First-principles data

Ga4NP2Bi (Pmm2, orthorhombic) was studied in DFT (r2SCAN), where its unit cell volume (8 atoms) equals 161.5 Å³.

Ru3NiSi8 (R-3m, rhombohedral) was studied in DFT-PBE, where its unit cell volume (hexagonal axes, Z = 3) equals 535.8 Å³ and its volume per atom equals 14.88 Å³.

Within optB88-vdW, B2Al4N3As3 (P3m1, trigonal) is found to have a unit cell volume (Z = 1) of 172.4 Å³.

Sr4RuO6 (R-3c, rhombohedral) was studied in DFT (r2SCAN), where its unit cell volume (hexagonal axes, 66 atoms) equals 976.1 Å³ and its volume per atom equals 14.79 Å³.

PrBi8Fe7(BO3)16 (P1, triclinic) was studied in r2SCAN+U, where its unit cell volume equals 888.8 Å³, its number of atoms in the cell equals 80 and its volume per atom equals 11.11 Å³.

Zr2SnSe6 (P-31m, trigonal) was studied in r2SCAN+rVV10, where its unit cell volume (Z = 1) equals 236.5 Å³.

Within r2SCAN+rVV10, Tl3La2Cl15 (R32, rhombohedral) is found to have a unit cell volume (hexagonal axes) of 3244 Å³, a number of atoms in the cell of 60 and a volume per atom of 54.06 Å³.

Ga2AlP2Sb (P3m1) was studied in PET-OMat-S (machine-learned potential), where its unit cell volume (Z = 1) equals 141.9 Å³ and its volume per atom equals 23.65 Å³.

VZr2TiN4 (Cmmm, orthorhombic) was studied in MACE-MPA-0 (machine-learned potential), where its unit cell volume equals 175.1 Å³ and its number of atoms in the cell equals 16.

TmSc2O4I (P4/mmm) was studied in DFT-PBEsol, where its unit cell volume equals 124.0 Å³ and its number of atoms in the cell equals 8.

Within DFT (r2SCAN), Zr4Se3S (C2) is found to have a unit cell volume of 313.4 Å³, a number of formula units Z of 2 and a volume per atom of 19.59 Å³.

Within MACE-MPA-0 (machine-learned potential), SrZn2InGa (Imm2, orthorhombic) is found to have a unit cell volume (Z = 2) of 227.5 Å³.

Zr3In2N2 (P63/mmc) was studied in DFT (r2SCAN), where its unit cell volume (Z = 2) equals 237.0 Å³ and its volume per atom equals 16.93 Å³.

Within DFT (r2SCAN), Sr2Co2O5 (Ima2, orthorhombic) is found to have a unit cell volume of 478.8 Å³ and a number of formula units Z of 4.

Within optB86b-vdW, YZn2AlSi (Imm2, orthorhombic) is found to have a unit cell volume of 175.7 Å³, a number of atoms in the cell of 10 and a volume per atom of 17.57 Å³.

CdHg3ZnTe5 (R3m, rhombohedral) was studied in DFT (LDA), where its unit cell volume (hexagonal axes) equals 973.0 Å³ and its number of formula units Z equals 3.